{"compound": "alpha-Pd₃Nb", "system": "Al substituting for Pd (site 2 of 2), 1 of 27 replaced", "method": "HISS", "density of states within about 0.4 eV of the Fermi level [states/eV per atom]": 0.392}
{"compound": "monoclinic ordered In₀.₅Ga₀.₅Sb₀.₅As₀.₅", "space_group": "Pm", "method": "MS0", "remark": "doubtful: it includes the strain energy of another functional's geometry", "energy of formation [eV/atom]": -0.17}
{"compound": "FeAu2Ga", "space_group": "Fm-3m", "method": "PET-OMat-S (machine-learned potential)", "remark": "not the ground state; without LO-TO splitting", "top optical phonon [cm-1]": 149}
{"compound": "monoclinic Pm₃Nd₂PrN₆", "space_group": "C2/m", "method": "DFT-r2SCAN", "energy of formation [eV/atom]": -1.61}
{"compound": "YScO₃(100) (Pnma) on CaHCl(001) (P4/nmm)", "method": "r2SCAN+rVV10 with HSE06 band edges", "valence offset (film less substrate) [eV]": -0.17, "conduction offset (film less substrate) [eV]": 1.21}
{"compound": "monoclinic ordered AlSi₀.₅Ge₀.₅Te₃", "space_group": "Cm", "method": "rVV10", "bulk modulus [GPa]": 29}
{"compound": "MoB on c-BN(001)", "method": "r2SCAN with HSE06 band edges", "remark": "this method failed its lab check", "electron barrier [eV]": 3.32, "hole barrier [eV]": 2.46}
{"compound": "Ba3SrRu2O9", "space_group": "P-3m1", "method": "DFT-r2SCAN", "elastic constant (C11) [GPa]": 213, "elastic constant (C12) [GPa]": 76.7, "elastic constant (C13) [GPa]": 76.0, "elastic constant (C33) [GPa]": 122, "elastic constant (C44) [GPa]": 77.3, "elastic constant (C14) [GPa]": -14.0}
{"compound": "Mo3Ir", "space_group": "Pm-3n", "method": "DFT-r2SCAN", "interband ε2 (0.5 eV)": 246, "interband ε2 (0.75 eV)": 116, "interband ε2 (1 eV)": 66, "interband ε2 (1.25 eV)": 52, "interband ε2 (1.5 eV)": 53, "interband ε2 (2 eV)": 37}
{"compound": "monoclinic C₄H₄N₂O₃", "space_group": "P2₁/c", "method": "r2SCAN+rVV10", "mean Bader basin volume (C) [Å³]": 5.6, "mean Bader basin volume (H) [Å³]": 4.2, "mean Bader basin volume (O) [Å³]": 18.3, "mean Bader basin volume (N) [Å³]": 13.1}
{"compound": "tetragonal ordered YMg₀.₇₅Zn₀.₂₅(100) surface", "space_group": "P4/mmm", "method": "DFT-r2SCAN", "surface energy [J/m2]": 1.11}
{"compound": "trigonal NbHf₂S₃Te₃", "space_group": "P3m1", "system": "Bi substituting for Te (site 2 of 3), 1 of 12 replaced", "method": "OFR2", "remark": "doubtful: it includes the strain energy of another functional's geometry", "substitution energy [eV]": 1.35}
{"compound": "Fm-3m LiI(100) on R-3 Y6WO12(11-20)", "method": "r2SCAN+rVV10", "work of separation [J/m²]": 0.734, "shortest distance across [Å]": 1.79, "interface dipole [eV]": 1.18}
{"compound": "amorphous Ca0.8Hf0.2O1.2 on GaN", "method": "r2SCAN with hybrid band edges", "remark": "a learned potential made the glass; this method failed a lab check: barrier for electrons", "electron barrier [eV]": 1.354}
{"compound": "hexagonal Al₃IrCa₂", "space_group": "P6₃/mmc", "method": "PBEsol + spin-orbit coupling", "superconducting temperature at other mu star (0.10) [K]": 0.52, "superconducting temperature at other mu star (0.16) [K]": 0.00}
{"compound": "rhombohedral Ti₃CrGaSe₈", "space_group": "R3m", "method": "DFT-r2SCAN", "electron mass (in the ab plane) [m_e]": 0.87, "electron mass (along c) [m_e]": 1.4}